Simulation summary

formula  functional  remark  calculated electronic gap counting tail states [eV]
amorphous Si76Ta19Ti5 oxide  DFT-HSE06  a learned potential made the glass  5.416
amorphous Si46Al44Ti10 oxynitride with 21% N  DFT-HSE06  a learned potential made the glass  3.491